Computed values

## GaAlB2N3Sb (R3m, no. 160), 2/2 superlattice
rev-vdW-DF2 results
formation energy: -0.47 eV per atom

## ZnAgAu2Zr2Mg2 (P-4m2, no. 115)
mBEEF results
formation energy: -0.56 eV per atom

## GeSiSe3 (C2/m, no. 12)
r2SCAN+D4 results
formation energy: -0.34 eV per atom

## VAgK2S4 (Fddd, no. 70)
vdW-DF2 results
formation energy: -1.12 eV per atom

## W9Tc11Zn3Si37 (P4mm)
r²SCAN results
formation energy: -0.38 eV per atom

## Bi2Ca3Li3Sb (P-62m, no. 189)
r2SCAN+rVV10 results
formation energy: -1.00 eV per atom

## ordered In0.5Ga0.25Al0.25Sb (R3m, no. 160)
PBEsol results
formation energy: -0.08 eV per atom

## Eu(NH3)2(BH4)2 (Pbcn)
r2SCAN+rVV10 results
formation energy: -0.42 eV per atom

## InCu6Mg (P-6m2, no. 187)
r²SCAN results
formation energy: -0.02 eV per atom

## Ac3LaCs4S8 (R-3m, no. 166)
r2SCAN+rVV10 results
formation energy: -2.19 eV per atom

## Rb2LiRhBr6 (P-3m1)
SevenNet-0+D3(BJ) (machine-learned potential) results
formation energy: -1.46 eV per atom

## Al3ZnMg (P21/m, no. 11)
r²SCAN results
formation energy: 0.05 eV per atom

## InY7N7 (I4/mmm, no. 139)
r²SCAN results
formation energy: -1.79 eV per atom

## TaK3Se4 (I-42m, no. 121)
HSE06 results
formation energy: -1.18 eV per atom

## ordered ScTe0.5Se0.5 (P-6m2, no. 187)
r²SCAN results
formation energy: -1.56 eV per atom

## BaZnO2 (P3121)
BEEF-vdW results
formation energy: -2.13 eV per atom